Simulation summary

Calculations on monoclinic YMgCo intermetallic [No. 12] with r2SCAN yield an Y-site Vzz of -3.25 ×10²¹ V/m², an electric field gradient asymmetry η at the yttrium nucleus of 0.50, a Mg-site Vzz of -1.47 ×10²¹ V/m², an electric field gradient asymmetry η at the magnesium nucleus of 0.14, a Mg quadrupolar coupling magnitude of 7.06 MHz and a highest Mg NQR frequency of 2.11 MHz. With r2SCAN, we obtain for La(CO3)F [P-62m] a La-site Vzz of 1.04 ×10²¹ V/m², an electric field gradient asymmetry η at the lanthanum nucleus of 0.83, a La quadrupolar coupling magnitude of 5.19 MHz, a highest La NQR frequency of 1.03 MHz, a C-site Vzz of 3.16 ×10²¹ V/m² and an electric field gradient asymmetry η at the carbon nucleus of 0.08. Calculations on Ti4Nb4Pt [Fmmm] with r2SCAN yield a Nb-site Vzz of -4.65 ×10²¹ V/m², an electric field gradient asymmetry η at the niobium nucleus of 0.77, a Nb quadrupolar coupling magnitude of 36.0 MHz and a highest Nb NQR frequency of 5.71 MHz. Calculations on tetragonal strontium palladium arsenide SrPd2As2 [No. 139] with r2SCAN yield a Sr-site Vzz of 0.23 ×10²¹ V/m², an electric field gradient asymmetry η at the strontium nucleus of 0.00, a Sr quadrupolar coupling magnitude of 1.69 MHz and a highest Sr NQR frequency of 0.282 MHz. With r2SCAN, we obtain for TiCuAl [P-62m] a Ti-site Vzz of -4.56 ×10²¹ V/m², an electric field gradient asymmetry η at the titanium nucleus of 0.29, a Ti quadrupolar coupling magnitude of 27.2 MHz, a highest Ti NQR frequency of 5.78 MHz, an Al-site Vzz of 1.27 ×10²¹ V/m² and an electric field gradient asymmetry η at the aluminum nucleus of 0.64. Calculations on tetragonal Mg2Rh5SiP2 [No. 127] with r2SCAN yield a Mg-site Vzz of 1.20 ×10²¹ V/m², an electric field gradient asymmetry η at the magnesium nucleus of 0.55, a Mg quadrupolar coupling magnitude of 5.77 MHz, a highest Mg NQR frequency of 1.64 MHz, a Si-site Vzz of -0.83 ×10²¹ V/m² and an electric field gradient asymmetry η at the silicon nucleus of 0.00. With r2SCAN, we obtain for V6CoAs [Pm-3] a V-site Vzz of -3.86 ×10²¹ V/m², an electric field gradient asymmetry η at the vanadium nucleus of 0.07, a V quadrupolar coupling magnitude of 4.85 MHz, a highest V NQR frequency of 1.04 MHz, a Co-site Vzz of 0.00 ×10²¹ V/m² and an As-site Vzz of 0.00 ×10²¹ V/m². With r2SCAN, we obtain for Ni3Au2Sn2 [R-3m] a Sn-site Vzz of 15.0 ×10²¹ V/m² and an electric field gradient asymmetry η at the tin nucleus of 0.00. With r2SCAN+rVV10, we obtain for tetragonal silver scandium gallium selenide Ag2ScGaSe4 [No. 82] a Sc-site Vzz of -1.28 ×10²¹ V/m², an electric field gradient asymmetry η at the scandium nucleus of 0.00, a Sc quadrupolar coupling magnitude of 6.82 MHz, a highest Sc NQR frequency of 1.46 MHz, a Ga-site Vzz of -0.30 ×10²¹ V/m² and an electric field gradient asymmetry η at the gallium nucleus of 0.00. Calculations on monoclinic Cu2MnSnTeSe3 [No. 8] with r2SCAN+rVV10 yield a Cu-site Vzz of -0.84 ×10²¹ V/m², an electric field gradient asymmetry η at the copper nucleus of 0.99, a Cu quadrupolar coupling magnitude of 4.47 MHz, a highest Cu NQR frequency of 2.57 MHz, a Mn-site Vzz of 1.56 ×10²¹ V/m² and an electric field gradient asymmetry η at the manganese nucleus of 0.38. With r2SCAN, we obtain for trigonal CdCm6Si2S14 [No. 143] a Cd-site Vzz of 0.79 ×10²¹ V/m² and an electric field gradient asymmetry η at the cadmium nucleus of 0.00. With r2SCAN, we obtain for hexagonal Mg3Sn intermetallic [No. 194] a Mg-site Vzz of -0.36 ×10²¹ V/m², an electric field gradient asymmetry η at the magnesium nucleus of 0.13, a Mg quadrupolar coupling magnitude of 1.71 MHz, a highest Mg NQR frequency of 0.512 MHz, a Sn-site Vzz of 1.93 ×10²¹ V/m² and an electric field gradient asymmetry η at the tin nucleus of 0.00. Calculations on orthorhombic LaCe2RhPd2Pb3 [No. 38] with r2SCAN yield a La-site Vzz of 4.02 ×10²¹ V/m², an electric field gradient asymmetry η at the lanthanum nucleus of 0.19, a La quadrupolar coupling magnitude of 20.0 MHz, a highest La NQR frequency of 4.27 MHz, a Rh-site Vzz of 4.11 ×10²¹ V/m² and an electric field gradient asymmetry η at the rhodium nucleus of 0.30. With r2SCAN, we obtain for tetragonal iron ruthenium zinc germanide FeRu4Zn2Ge [No. 123] a Fe-site Vzz of 0.46 ×10²¹ V/m², an electric field gradient asymmetry η at the iron nucleus of 0.64, a Ru-site Vzz of 1.58 ×10²¹ V/m², an electric field gradient asymmetry η at the ruthenium nucleus of 0.33, a Ru quadrupolar coupling magnitude of 17.5 MHz and a highest Ru NQR frequency of 5.15 MHz. With r2SCAN, we obtain for V3Al [P4/mmm] an Al-site Vzz of -1.23 ×10²¹ V/m², an electric field gradient asymmetry η at the aluminum nucleus of 0.00, an Al quadrupolar coupling magnitude of 4.38 MHz and a highest Al NQR frequency of 1.31 MHz. Calculations on orthorhombic InSn2Bi intermetallic [No. 59] with r2SCAN+rVV10 yield an In-site Vzz of -4.04 ×10²¹ V/m², an electric field gradient asymmetry η at the indium nucleus of 0.22, an In quadrupolar coupling magnitude of 75.5 MHz, a highest In NQR frequency of 12.5 MHz, a Bi-site Vzz of -36.3 ×10²¹ V/m² and an electric field gradient asymmetry η at the bismuth nucleus of 0.47. With r2SCAN, we obtain for tetragonal copper phosphide Cu4P [No. 121] a Cu-site Vzz of -3.10 ×10²¹ V/m², an electric field gradient asymmetry η at the copper nucleus of 0.21, a Cu quadrupolar coupling magnitude of 16.5 MHz, a highest Cu NQR frequency of 8.30 MHz, a P-site Vzz of 2.18 ×10²¹ V/m² and an electric field gradient asymmetry η at the phosphorus nucleus of 0.00. With r2SCAN+rVV10, we obtain for monoclinic gallium niobium telluride GaNb2Te4 [No. 14] a Ga-site Vzz of -12.3 ×10²¹ V/m², an electric field gradient asymmetry η at the gallium nucleus of 0.61, a Ga quadrupolar coupling magnitude of 50.9 MHz and a highest Ga NQR frequency of 27.0 MHz. With r2SCAN, we obtain for triclinic nickel gallium phosphide Ni8GaP2 [No. 2] a Ga-site Vzz of 9.10 ×10²¹ V/m², an electric field gradient asymmetry η at the gallium nucleus of 0.17, a Ga quadrupolar coupling magnitude of 37.6 MHz, a highest Ga NQR frequency of 18.9 MHz, a P-site Vzz of -2.87 ×10²¹ V/m² and an electric field gradient asymmetry η at the phosphorus nucleus of 0.79. With r2SCAN, we obtain for rhombohedral iridium selenide Ir2Se3 [No. 167] a Se-site Vzz of -10.1 ×10²¹ V/m² and an electric field gradient asymmetry η at the selenium nucleus of 0.20. With r2SCAN+rVV10, we obtain for tetragonal KPdPSe4 [No. 140] a K-site Vzz of 0.83 ×10²¹ V/m², an electric field gradient asymmetry η at the potassium nucleus of 0.00, a K quadrupolar coupling magnitude of 1.20 MHz, a highest K NQR frequency of 0.602 MHz, a P-site Vzz of -1.14 ×10²¹ V/m² and an electric field gradient asymmetry η at the phosphorus nucleus of 0.00. Calculations on orthorhombic TiNb2Rh3 intermetallic [No. 65] with r2SCAN yield a Ti-site Vzz of 1.02 ×10²¹ V/m², an electric field gradient asymmetry η at the titanium nucleus of 0.16, a Ti quadrupolar coupling magnitude of 6.12 MHz and a highest Ti NQR frequency of 1.31 MHz. Calculations on tetragonal CoRh4Ga5 intermetallic [No. 123] with r2SCAN yield a Co-site Vzz of 0.79 ×10²¹ V/m², an electric field gradient asymmetry η at the cobalt nucleus of 0.00, a Co quadrupolar coupling magnitude of 8.01 MHz and a highest Co NQR frequency of 1.72 MHz. With r2SCAN, we obtain for orthorhombic La4Au3In intermetallic [No. 25] an In-site Vzz of -5.60 ×10²¹ V/m², an electric field gradient asymmetry η at the indium nucleus of 0.79, an In quadrupolar coupling magnitude of 104 MHz and a highest In NQR frequency of 16.5 MHz. Calculations on tetragonal Zr2MoIn intermetallic [No. 123] with r2SCAN yield a Zr-site Vzz of 2.76 ×10²¹ V/m², an electric field gradient asymmetry η at the zirconium nucleus of 0.00, a Zr quadrupolar coupling magnitude of 11.7 MHz, a highest Zr NQR frequency of 3.52 MHz, a Mo-site Vzz of 8.81 ×10²¹ V/m² and an electric field gradient asymmetry η at the molybdenum nucleus of 0.00. With r2SCAN+rVV10, we obtain for monoclinic thallium magnesium tin sulfide Tl2MgSn2S6 [No. 12] a Sn-site Vzz of 1.79 ×10²¹ V/m² and an electric field gradient asymmetry η at the tin nucleus of 0.31. Calculations on orthorhombic CoPdPt intermetallic [No. 63] with r2SCAN yield a Co-site Vzz of -2.97 ×10²¹ V/m², an electric field gradient asymmetry η at the cobalt nucleus of 0.64, a Co quadrupolar coupling magnitude of 30.1 MHz, a highest Co NQR frequency of 6.18 MHz, a Pd-site Vzz of 2.39 ×10²¹ V/m² and an electric field gradient asymmetry η at the palladium nucleus of 0.14. Calculations on orthorhombic CaICl [No. 62] with r2SCAN+rVV10 yield a Ca-site Vzz of 0.99 ×10²¹ V/m², an electric field gradient asymmetry η at the calcium nucleus of 0.18, a Ca quadrupolar coupling magnitude of 0.976 MHz, a highest Ca NQR frequency of 0.208 MHz, an I-site Vzz of 1.99 ×10²¹ V/m² and an electric field gradient asymmetry η at the iodine nucleus of 0.50. With r2SCAN, we obtain for tetragonal Zr2AgAl intermetallic [No. 139] an Al-site Vzz of -2.23 ×10²¹ V/m², an electric field gradient asymmetry η at the aluminum nucleus of 0.00, an Al quadrupolar coupling magnitude of 7.89 MHz and a highest Al NQR frequency of 2.37 MHz. With r2SCAN, we obtain for monoclinic SrHCl3 [No. 14] a Sr-site Vzz of -2.94 ×10²¹ V/m², an electric field gradient asymmetry η at the strontium nucleus of 0.79, a Sr quadrupolar coupling magnitude of 21.7 MHz, a highest Sr NQR frequency of 3.43 MHz, a H-site Vzz of 1.44 ×10²¹ V/m² and an electric field gradient asymmetry η at the hydrogen nucleus of 0.01. With r2SCAN, we obtain for BaAg2CrS4 [I-42m] a Cr-site Vzz of -0.113 ×10²¹ V/m², an electric field gradient asymmetry η at the chromium nucleus of 0.00, a Cr quadrupolar coupling magnitude of 0.410 MHz, a highest Cr NQR frequency of 0.205 MHz, a S-site Vzz of -5.86 ×10²¹ V/m² and an electric field gradient asymmetry η at the sulfur nucleus of 0.08. Calculations on orthorhombic Ta5GaAlSn intermetallic [No. 69] with r2SCAN yield a Ga-site Vzz of 7.26 ×10²¹ V/m², an electric field gradient asymmetry η at the gallium nucleus of 0.12, a Ga quadrupolar coupling magnitude of 30.0 MHz, a highest Ga NQR frequency of 15.0 MHz, an Al-site Vzz of 0.52 ×10²¹ V/m² and an electric field gradient asymmetry η at the aluminum nucleus of 0.80.